K3PdCl5 in Pnma
functional: r2SCAN+rVV10
unit cell volume (Z = 4): 1035 Å³
volume per atom: 28.74 Å³

zinc-blende MgSe in F-43m
functional: HSE06
unit cell volume (8 atoms): 211.0 Å³

Sc4AsPSb2 in P4/mmm
functional: GGA-PBEsol
unit cell volume: 174.4 Å³
number of atoms in the cell: 8

HfZr2Rh3 in Immm
functional: GGA-PBEsol
unit cell volume (Z = 2): 210.0 Å³